{"formula": "monoclinic Y2GeO5 (yttrium oxyorthogermanate)", "sg": "P21/c", "xc": "r2SCAN meta-GGA", "isochoric specific heat at 298 K [J/(g K)]": 0.462}
{"formula": "film of Pna21 CdP2(100) on Fm-3m HfO2(110)", "xc": "r2SCAN+rVV10", "work of separation [J/m²]": 0.997, "shortest distance across [Å]": 2.22, "interface dipole [eV]": 1.09}
{"formula": "TiTaNb2N4", "sg": "P4mm", "xc": "optB88-vdW", "density of states within about 0.4 eV of the Fermi level [states/eV per atom]": 0.450}
{"formula": "monoclinic Ti10Sc8N21", "sg": "Cm", "xc": "r2SCAN meta-GGA", "net magnetic moment [μB per atom]": 0.00}
{"formula": "monoclinic Ti2Al2O7", "sg": "C2/c", "xc": "DFT (PBEsol)", "computed smallest direct gap [eV]": 3.704}
{"formula": "LaH2 on N-terminated diamond(001)", "xc": "r2SCAN with HSE06 band edges", "remark": "this method failed its lab check", "electron barrier [eV]": 3.34, "hole barrier [eV]": 1.95}
{"formula": "monoclinic C22H27Cl2NSn", "sg": "C2", "xc": "r2SCAN+rVV10", "energy above hull [meV/atom]": 161, "cohesive energy [eV/atom]": 4.69, "density [g/cm³]": 1.57, "formation energy with spin-orbit coupling [eV/atom]": -0.093}
{"formula": "Sr2Pt2InSn3", "sg": "Cm", "case": "(010) surface, 4.4 Å film", "xc": "HSE06 hybrid DFT", "remark": "doubtful: it includes the strain energy of another functional's geometry", "surface energy [J/m²]": 0.87}
{"formula": "rhombohedral RhCuLa2O6", "sg": "R-3", "xc": "HSE06 hybrid DFT", "sizes of the largest moments within atomic spheres (Cu) [μB]": 0.98, "sizes of the largest moments within atomic spheres (Rh) [μB]": 0.19, "sizes of the largest moments within atomic spheres (O) [μB]": 0.14}
{"formula": "monoclinic MnLi2I5", "sg": "Cm", "case": "neutral V_Li, 32-atom host supercell", "xc": "PBEsol+DMFT", "largest lasting moment of a d shell in the paramagnet [μB]": 4.351, "largest instantaneous moment of a d shell [μB]": 4.428}
{"formula": "monoclinic RuIn2O5", "sg": "Cc", "xc": "r2SCAN meta-GGA", "density [g/cm³]": 7.01, "energy above competing phases [meV/atom]": 80, "cohesive energy [eV/atom]": 4.69}
{"formula": "rhombohedral ZrMn3Ba4O12", "sg": "R-3m", "xc": "r2SCAN+U", "mean on site force constant (Ba) [N/m]": 99, "mean on site force constant (Mn) [N/m]": 455, "mean on site force constant (Zr) [N/m]": 341, "mean on site force constant (O) [N/m]": 184}